First-principles data

r2SCAN+rVV10 predicts that Ni3Si2Te4 (R-3m) has a net moment of 0.00 μB/formula unit.
SCAN gives LaTiAl2O6 (I-42m) (remark: another spin order may be lower) a total spin moment of 1.0 μB/formula unit.
DFT (r2SCAN) predicts that BaHfSe3 (Pnma) has a total magnetic moment per formula unit of 0.00 μB.
DFT (r2SCAN) predicts that LiGe2N3 (Cmc2_1) has a total spin moment per formula unit of 0.00 μB.
r2SCAN+SOC predicts that MnSnF6 (Fm-3m) (remark: not the ground state) has a net moment per formula unit of 5.00 μB.
DFT (r2SCAN) predicts that TiGeSi (Cmcm) has a net moment per formula unit of 0.00 μB.
DFT (r2SCAN) predicts that L12 CrNi3 has a total spin moment of 2.18 μB/formula unit.
DFT (PBE) predicts that Fe3TeO6 (R3) (remark: another spin order may be lower) has a total magnetic moment of 4.18 μB per formula unit.
HSE06+D3 predicts that (OF2)(CF4) (P2_1) has a net magnetic moment of 0.00 μB/formula unit.
DFT (r2SCAN) predicts that Cs2GdInO4 (P2_1) (remark: the magnetic order is undecided) has a magnetic moment of 7.00 μB/formula unit.
r2SCAN+D3 gives BaFe12O19 (P6_3/mmc) (remark: D3 may have made this false) a net magnetic moment of 20.00 μB/formula unit.
DFT (PBE) gives Ta2MnFe (P4/mmm) a net moment per formula unit of 0.77 μB.
DFT (r2SCAN) gives ScBC (P63/mmc) a net magnetic moment of 0.00 μB per formula unit.
DFT (r2SCAN) gives Fe2B7 (C2/m) (remark: the magnetic order is undecided) a total magnetic moment per formula unit of 1.04 μB.
DFT (r2SCAN) gives ScMgRhPt (P4/nmm) a net magnetic moment of 0.00 μB per formula unit.
PBEsol+U gives GdC2 (C2/c) (remark: another spin order may be lower) a magnetic moment of 7.04 μB per formula unit.
r2SCAN+U gives Li3UF6 (P4mm) (remark: the magnetic order is undecided) a total spin moment per formula unit of 3.0 μB.
DFT (r2SCAN) gives Bi12ZrO20 (I23) a magnetic moment of 0.00 μB per formula unit.
r2SCAN+rVV10 gives In2Sb2Te5 (P-3m1) a magnetic moment of 0.00 μB per formula unit.
DFT (r2SCAN) gives HfNi6Si4 (P-6m2) a net moment of 0.00 μB/formula unit.
DFT (r2SCAN) gives Ta5NbRe4 (P4/mmm) a net magnetic moment of 0.00 μB/formula unit.
r2SCAN+U gives olivine-type CaMnGeO4 a total magnetic moment of 0.00 μB per formula unit.
DFT (r2SCAN) predicts that LiNiFeO4 (Imma) has a total magnetic moment of 0.00 μB per formula unit.
hybrid DFT (HSE06) predicts that Ni2Cu2Zn3Sn (P-4m2) has a net magnetic moment of 0.00 μB per formula unit.